Simulation summary

Within r2SCAN+U, AgC2FeO6 (R-3) is found to have a nearest-neighbour bond length d(C–O) of 1.28 angstrom, a nearest-neighbour bond length d(Fe–O) of 2.02 angstrom and a nearest-neighbour bond length d(Ag–O) of 2.48 angstrom. amorphous AlHfSiON (23.6 at.% Al, 13.9 at.% Hf, 4.6 at.% Si, 29 at.% O and 29 at.% N) was studied in r2SCAN+rVV10 (remark: a learned potential made the glass), where its k_min(300 K) in the Cahill-Pohl model equals 1.1 W/m·K, its Cahill–Pohl κ_min in the high-temperature limit equals 1.4 W/m·K, its speed of sound (longitudinal) equals 6.05 km s⁻¹ and its shear wave velocity equals 3.33 km s⁻¹. Within r2SCAN+U+rVV10, TlFe2AuI8 (thallium iron gold iodide) (C2/m) is found to have a centre of gravity of the occupied Au 5d states with respect to the top of the valence band of -3.12 eV, a per-atom electron population of the occupied I(5p) states of 5.3 and a centre of gravity of the occupied I 5p states with respect to the top of the valence band of -2.25 eV. Within r2SCAN+D3(BJ)-ATM, the neutral point defect P(i) in ordered Ga0.375Al0.625P (Amm2) (32-atom supercell, referenced to the pure elements) is found to have a formation energy of 3.7 eV. Within r2SCAN+rVV10, BSe2Ta2 (R-3m) is found to have a shear modulus of elasticity of 43.2 GPa, an elastic modulus of 107 GPa, a Poisson ratio of 0.24, a density of 9.90 g/cm³, a bulk modulus under hydrostatic loading of 50.4 GPa and a universal anisotropic index of 5.4. ScCoRuSn (F-43m) was studied in r2SCAN, where its incompressibility equals 143 GPa. Within r2SCAN+rVV10, Sr3US7 (strontium uranium sulfide) (Imm2) is found to have an average QTAIM atomic volume of Sr of 18.6 Å3, an average QTAIM atomic volume of U of 18.6 Å3 and an average QTAIM atomic volume of S of 28.4 Å3. MgTaVO6 (P42nm) was studied in r2SCAN, where its computed spin-orbit-corrected direct band-gap energy equals 1.35 eV. Within LDA, CsGaTe2 (P42/m) (remark: without LO-TO splitting) is found to have an ω_max(Γ) of 248 1/cm. Within HSE06, Cd2In2O5 (cadmium indium oxide) (R3m) is found to have an average volume per atom of 15 Å^3/atom. Within r2SCAN, intermetallic La3Rh2Ga4 (C2/m) is found to have an imaginary dielectric function ε_2 (interband only) at 0.5 eV of 58, an imaginary dielectric function ε_2 (interband only) at 0.75 eV of 49, an imaginary dielectric function ε_2 (interband only) at 1 eV of 39, an imaginary dielectric function ε_2 (interband only) at 1.25 eV of 30, an imaginary dielectric function ε_2 (interband only) at 1.5 eV of 28 and an imaginary dielectric function ε_2 (interband only) at 2 eV of 17. Ta3PtN (tantalum platinum nitride) (Pm-3m) was studied in PBEsol, where its lowest ω_opt(Γ) (< 0 if imaginary) equals 89.59 1/cm. Hf2CoIrSb2 (hafnium cobalt iridium antimonide) (Pm) was studied in r2SCAN, where its electron effective mass m_n* (density of states) equals 2.4 m_0, its N_c at 300 K equals 9.2e+19 cm⁻³, its splitting between the lowest and second-lowest conduction bands equals 0.25 eV, its hole mass equals 0.86 m_0, its density-of-states mass m_d* for holes equals 1.4 m_0 and its effective density of states at the valence band edge at 300 K equals 4.4e+19 cm⁻³. La2PSe (Pmmn) was studied in r2SCAN+rVV10, where its average La Bader charge equals 1.63 e, its average P Bader charge equals -1.84 e and its average Se Bader charge equals -1.42 e. Within r2SCAN+rVV10 with HSE06 band edges, N on Te's site in CuGa3As2Te2 (P-4m2) is found to have an acceptor ionization energy (-1/0) of 0.04 eV and a trap depth E_c − E_t (-1/0) of 0.90 eV. Within r2SCAN, the 121Sb Mössbauer spectrum of CrCm2SbO7 (Imma) is found to have a Sb isomer shift relative to InSb of 7.70 mm/s, a signed quadrupole coupling constant (QCC) of Sb of -5.18 mm/s, an electric field gradient V_zz at Sb of 11.8 ×10²¹ V/m² and a quadrupole asymmetry parameter for antimony of 0.24. Within r2SCAN, intermetallic SrAg3Cd2 (P6/mmm) is found to have a nearest-neighbour bond length d(Ag–Cd) of 2.86 angstrom and a nearest-neighbour bond length d(Sr–Cd) of 3.38 angstrom. zinc cobaltite(1 1 1) (P2/m) (ISPIN = 1) was studied in r2SCAN, where its surface energy σ equals 1.1 J/m^2. Y2CoGe4 (yttrium cobalt germanide) (Amm2) was studied in r2SCAN, where its average QTAIM atomic volume of Y equals 15.5 Å3, its average QTAIM atomic volume of Co equals 14.1 Å3 and its average QTAIM atomic volume of Ge equals 22.2 Å3. Sc2Pt5Zn (Pbam) was studied in r2SCAN, where its bare conduction-electron plasma energy E_p equals 2.20 eV, its minimum unscreened plasma energy over polarizations equals 2.04 eV, its lowest plasmon energy equals 11.84 eV, its percentage of solar radiation absorbed by an opaque slab equals 41 %, its daylight transmission at 10 nm thickness equals 9 % and its width of the hyperbolic region equals 0.00 eV. Within MACE-MPA-0+D3(BJ) (machine-learned potential), Ba3Bi3LiO12Sr (R-3m) (remark: doubtful: the cell and its end members may not have kept one structure) is found to have an enthalpy of mixing ΔH_mix from the Im-3m end members LiBa4Bi3O12 and LiSr4Bi3O12 of -0.778 meV per atom. amorphous LaAlBaON (27 at.% La, 12.9 at.% Al, 4.4 at.% Ba, 38.4 at.% O and 17.3 at.% N) was studied in r2SCAN with HSE06's shift (remark: a learned potential made the glass), where its computed E_Tauc equals 3.35 eV and its refractive index at 633 nm equals 2.185. C2H7N (P21/c) was studied in r2SCAN+SOC, where its SOC-induced valence-band spin splitting equals 0.00 meV, its linear-in-k valence-band spin-splitting parameter equals 0.00 eV Å, its conduction-band spin splitting Δ_c equals 0.00 meV and its spin-splitting strength α in the conduction band equals 0.00 eV Å. Within r2SCAN, DyCuGe (dysprosium copper germanide) (P63mc) is found to have a color coordinate L* of 82, a CIE 1976 a* coordinate of -1, a CIELAB b* of 14 and a chroma (C*_ab) of 14. Within r2SCAN, Rb2WMoN4 (I-4) is found to have a net spin magnetisation including spin-orbit coupling of 0.24 μB per formula unit. RbSe6 (rubidium selenide) (C2/c) was studied in r2SCAN+rVV10, where its density of states at the Fermi level equals 0.12 per eV per atom. Br3I4TeTi3 (P3m1) was studied in HSE06, where its computed electronic band gap equals 2.0 eV. Within r2SCAN, calcium nitride bromide (R-3m) (absolute temperature 600 K) is found to have a lattice thermal conductivity κ_L of an individual 100 nm crystallite along the a axis of 2.7 W/m·K, a single-grain lattice thermal conductivity κ_l (b axis, 100 nm grain) of 2.7 W/m·K and a κ_L along c in a single 100 nm grain of 1.3 W/m·K. Within HSE06, intermetallic Au3Cu7 (C2/m) (uniaxial [100] strain of +1.2%) is found to have a mean density of states in a window of roughly ±0.2 eV centred on E_F of 0.221 states/eV per atom. intermetallic MgZnGa (P-6m2) was studied in r2SCAN, where its C_abs/V of a small sphere in water (400–700 nm) equals 10 μm²/μm³ and its C_abs/V of a small sphere in water (700–1350 nm) equals 3.1 μm²/μm³. intermetallic TiMnCo4 (F-43m) was studied in r2SCAN, where its site-resolved magnetic moment (Ti) equals -0.78 Bohr magnetons, its site-resolved magnetic moment (Mn) equals 3.72 Bohr magnetons and its site-resolved magnetic moment (Co) equals 1.75 Bohr magnetons. CaMnFeSi2 (I-4m2) was studied in r2SCAN, where its elastic stiffness constant C11 equals 141 GPa, its elastic stiffness constant C12 equals 54.1 GPa, its elastic stiffness constant C13 equals 50.7 GPa, its elastic stiffness constant C33 equals 174 GPa, its elastic stiffness constant C44 equals 74.8 GPa and its elastic stiffness constant C66 equals 73.3 GPa.